First-principles data

According to MACE-MPA-0 (machine-learned potential), HfSi (Cmmm) has a volume of the unit cell (Z = 2) of 71.59 Å³ and a volume per atom of 17.90 Å³.
At the DFT-PBEsol level, Ca2CrRh3 (R-3m) shows a unit cell volume (hexagonal axes, Z = 3) of 307.6 Å³.
At the DFT-r2SCAN level, Ni3GaSb (P-6m2) shows a unit cell volume of 69.25 Å³ and a number of formula units Z of 1.
According to r2SCAN+rVV10, ZnIrTe (F-43m) has a volume of the unit cell of 229.6 Å³ and a number of atoms in the cell of 12.
According to DFT-r2SCAN, beta-eucryptite (LiAlSiO4) (P6422) has a unit cell volume (21 atoms) of 267.8 Å³.
At the rev-vdW-DF2 level, BP (P63/mmc) shows a volume of the unit cell of 63.33 Å³ and a number of formula units Z of 2.
According to MACE-MPA-0 (machine-learned potential), Na2CdBr4 (Cmmm) has a unit cell volume (Z = 2) of 432.5 Å³ and a volume per atom of 30.89 Å³.
According to DFT-r2SCAN, Zr5N4 (R-3m) has a unit-cell volume (hexagonal axes, 27 atoms) of 362.9 Å³.
According to DFT-r2SCAN, Hf5CN4 (I4/m) has a unit cell volume (Z = 2) of 235.4 Å³.
At the DFT-r2SCAN level, RbVWBr6 (P3m1) shows a cell volume of 305.7 Å³ and a number of formula units Z of 1.
According to rev-vdW-DF2, SiAsCl (Pmn21) has a unit cell volume (Z = 2) of 149.3 Å³.
According to PET-OMat-S+D3(BJ) (machine-learned potential), Ag3CuIn4Te8 (P-4) has a cell volume V (16 atoms) of 520.0 Å³ and a volume per atom of 32.50 Å³.
According to SG4, Ca2MgCdO4 (Cmmm) has a volume of the unit cell of 198.9 Å³ and a number of atoms in the cell of 16.
According to DFT-r2SCAN, LiRa3Zr5Ta3O21 (Cmc21) has a unit cell volume (132 atoms) of 1894 Å³.
At the HSEsol level, Mg2PtAuGa (C2/c) shows a cell volume of 356.5 Å³ and a number of atoms in the cell of 20.
At the r2SCAN+rVV10 level, HfC2O5 (P-1) shows a cell volume V (64 atoms) of 782.7 Å³ and a volume per atom of 12.23 Å³.
According to DFT-r2SCAN, Mg2La (Cmcm) has a unit-cell volume (12 atoms) of 339.8 Å³.
According to r2SCAN+rVV10, EuI2 (Pbca) has a conventional cell volume of 951.4 Å³, a number of atoms in the cell of 24 and a volume per atom of 39.64 Å³.
At the MACE-MPA-0 (machine-learned potential) level, Hf2RhNi3Al2 (P3m1) shows a unit cell volume of 120.1 Å³ and a number of formula units Z of 1.
According to r2SCAN+rVV10, NbSe2Br2 (C2/m) has a volume of the conventional unit cell of 514.8 Å³ and a number of formula units Z of 4.
At the DFT-PBEsol level, Th3GeC2 (P63/mmc) shows a volume of the conventional unit cell of 257.6 Å³ and a number of formula units Z of 2.
At the DFT-r2SCAN level, CaRuSiSe5 (Pc) shows a unit cell volume (80 atoms) of 1951 Å³ and a volume per atom of 24.39 Å³.
According to DFT-r2SCAN, tetrataenite (NiFe) has a cell volume V (Z = 1) of 22.32 Å³ and a volume per atom of 11.16 Å³.
At the r2SCAN+rVV10 level, CaHgO2 (R-3m) shows a volume of the conventional unit cell (hexagonal axes) of 203.5 Å³ and a number of formula units Z of 3.